First-principles data

Task: estimate the r2SCAN+rVV10 result for Fm-3m SnF3(110) on a F-43m InAs(110) substrate, coincidence cell 2.
Answer: ideal work of separation 0.347 J/m², d_min (film–substrate) 2.31 angstrom and interface dipole (ID) 0.161 eV

Task: estimate the r2SCAN+D3(BJ) result for a two-dimensional crystal of TiSnS3Se (space group Pm) (1L nanosheet).
Answer: cleavage energy 0.3 J/m²

Task: estimate the r²SCAN result for WMo2Cr (space group F-43m).
Answer: heat of formation 0.1 eV atom⁻¹

Q: What does r2SCAN+rVV10 with HSE06 band edges give for an I-42d MgGeP2(001)/C2/m BiSe2(100) stack?
A: The VBO (MgGeP2 relative to BiSe2) is -0.187 eV and the CBO (MgGeP2 relative to BiSe2) is 0.954 eV.

Task: estimate the r²SCAN result for Cr3FeCo4 (space group I4/mmm).
Answer: heat of formation 0.1 eV atom⁻¹

Task: estimate the r²SCAN result for BaHgOsO6 (space group C2).
Answer: electron effective mass perpendicular to the bc plane 4.6 m₀, electron effective mass along b 13 m₀ and electron m* (∥ c) 45 m₀

Task: estimate the r²SCAN result for KOs(PO4)2 (space group R-3).
Answer: in-plane (ab) hole effective mass 4.2 m₀

Q: What does r²SCAN give for Pd2PtAu8 (space group C2/m)?
A: The average net Bader charge per Pd atom is 0.08 e, the average net Bader charge per Pt atom is -0.10 e and the average net Bader charge per Au atom is -0.01 e.

Task: estimate the r²SCAN result for Cr3FeS4 (space group I-42m) (on the lattice of Cu3FeS4).
Answer: net magnetization 1.7 μ_B/atom

Q: What does PET-MAD-S 1.6 (machine-learned potential) give for the Ta4Ru(100) surface (space group I4/m) (3.6 Å thick film)?
A: The surface energy γ is 3.0 J/m².

Task: estimate the r²SCAN result for Ti3Pd2In2 (space group R-3m).
Answer: mean Bader atomic volume of titanium 12.9 Å3, mean Bader atomic volume of palladium 21.5 Å3 and mean Bader atomic volume of indium 20.4 Å3

Q: What does r²SCAN give for RhPd2Ga3 (space group P4/mmm)?
A: The electronic density of states at the Fermi level N(EF) is 0.34 per eV per atom.

Task: estimate the r2SCAN with HSE06 band edges result for Ta_Zr in monoclinic ZrO2 (space group P21/c) (remark: further charges may be stable).
Answer: (+/0) level's depth below the conduction band minimum 0.90 eV

Q: What does GGA-PBEsol give for SrMg2AsP (space group P3m1) (1/1 SL)?
A: The static relative permittivity is 15.

Q: What does r2SCAN+D4 give for hexagonal ZnSe?
A: The lowest ω_opt(Γ) (< 0 if imaginary) is 53.79 cm⁻¹, the average ε∞ is 6.288 and the mean long-wavelength refractive index is 2.508.
When ZnSe (F-43m) is measured, the refractive index is 2.61 (at 600 nm, CVD material). When ZnSe (zincblende, F-43m) is measured, the electronic permittivity is 6.1.

Q: What does r2SCAN+U give for CaCoP2O7 (space group P-1) (at 600 K)?
A: The median mean free path of heat-carrying phonons is 1.5 nm, the median heat-carrier speed is 2.7 km/s and the thermal-conductivity-weighted median phonon lifetime is 0.58 ps.

Q: What does r²SCAN give for Zn2BeO3 (space group Imm2) (T = 600 K)?
A: The κph ∥ a is 11 W/m-K, the lattice thermal conductivity κl in the b direction is 9.5 W/m-K and the κph ∥ c is 8.8 W/m-K.

Q: What does r²SCAN give for La4Ir3Ge (space group Pmm2) (at 3 GPa)?
A: The unit-cell parameter a is 4.150 angstrom, the lattice constant b is 4.315 angstrom, the unit-cell parameter c is 10.71 angstrom, the mass per unit volume is 10.44 g/cm3 and the mean NN distance is 2.823 angstrom.

Task: estimate the r2SCAN+rVV10 result for NaAg5Cl8 (space group I-4).
Answer: CIELAB lightness L* 29, a* (CIELAB colour) -4, CIE b* 1 and C* 4

Task: estimate the r2SCAN+rVV10 with HSE06 band edges result for Fd-3m C(110) covered by I4/mmm NbPd3(112), coincidence cell 2 (remark: this method failed a lab check: a barrier's change between two metals on one substrate).
Answer: Schottky barrier to the conduction band 3.96 eV and Schottky barrier to the valence band 1.34 eV

Q: What does r²SCAN give for Zn2GeO4 (space group I-42d)?
A: The lowest ω_opt(Γ) (< 0 if imaginary) is 90.87 cm⁻¹, the Tr(κL)/3 at 300 K is 9.944 W/m-K, the κL (⊥ c, 300 K) is 9.570 W/m-K, the κL along the c axis at 300 K is 10.69 W/m-K and the isotropic average of the lattice thermal conductivity tensor at 300 K in the absence of isotopic disorder is 10.17 W/m-K.

Task: estimate the r2SCAN+rVV10 result for Sr2SiS4 (space group P21).
Answer: shear modulus of elasticity 20 GPa and E-modulus 52 GPa

Task: estimate the r²SCAN result for Ca3Mg9Ag2 (space group Immm).
Answer: plasma energy ħω_p 5.07 eV, root-mean-square Fermi velocity 6.76 ×10⁵ m/s, resistivity–mean free path product (ρλ) 13.9 ×10⁻¹⁶ Ω m², minimum plasma frequency 4.83 eV, largest intraband plasma frequency 5.30 eV and ρ × λ (best axis) 13.3 ×10⁻¹⁶ Ω m²

Q: What does r²SCAN give for Sr2Zn4In3Al (space group P-4m2)?
A: The Sr 4d projected DOS at the Fermi level (states/eV per Sr atom) is 0.46, the Zn 3d projected DOS at the Fermi level (states/eV per Zn atom) is 0.011, the In 5s projected DOS at the Fermi level (states/eV per In atom) is 0.042, the In 5p projected DOS at the Fermi level (states/eV per In atom) is 0.53 and the Al 3p projected DOS at the Fermi level (states/eV per Al atom) is 0.40.